{"formula": "VFeNiGa", "sg": "F4̄3m", "xc": "r²SCAN+SOC", "MCA constant [MJ/m³]": -0.49, "magnetic anisotropy energy (MAE) [meV per magnetic atom]": -0.15}
{"formula": "AgFeP₂O₇", "sg": "P2₁/c", "xc": "r²SCAN+SOC", "MCA constant [MJ/m³]": 0.047}
{"formula": "Sc3CrFe8", "sg": "R3m", "xc": "r²SCAN+SOC", "MCA constant [MJ/m³]": 0.28, "magnetic anisotropy energy (MAE) [meV per magnetic atom]": 0.033, "magnetic anisotropy field HK [T]": 0.84, "dimensionless magnetic hardness (κ)": 0.71, "upper bound on (BH)_max [kJ/m³]": 142, "spin magnetization μ₀M [T]": 0.84}
{"formula": "NbFePt₃", "sg": "C2/c", "xc": "r²SCAN+SOC", "MCA constant [MJ/m³]": 0.26, "magnetic anisotropy energy (MAE) [meV per magnetic atom]": 0.12, "magnetic anisotropy field HK [T]": 1.3, "dimensionless magnetic hardness (κ)": 1.17, "upper bound on (BH)_max [kJ/m³]": 47, "spin magnetization μ₀M [T]": 0.49}
{"formula": "Rb3NiO2", "sg": "P42/mnm", "xc": "r²SCAN+SOC", "MCA constant [MJ/m³]": 0.36, "magnetic anisotropy energy (MAE) [meV per magnetic atom]": 0.32, "spin magnetization μ₀M [T]": 0.08}
{"formula": "Y₂MnGaC", "sg": "P4/mmm", "xc": "r²SCAN+SOC", "MCA constant [MJ/m³]": -0.32, "magnetic anisotropy energy (MAE) [meV per magnetic atom]": -0.19}
{"formula": "CaLa₃Co₈P₈", "sg": "P4/mmm", "xc": "r²SCAN+SOC", "MCA constant [MJ/m³]": -0.69, "spin magnetization μ₀M [T]": 0.11}
{"formula": "caesium manganese bromide", "sg": "P6₃/mmc", "xc": "r²SCAN+SOC", "MCA constant [MJ/m³]": -0.081, "magnetic anisotropy energy (MAE) [meV per magnetic atom]": -0.081}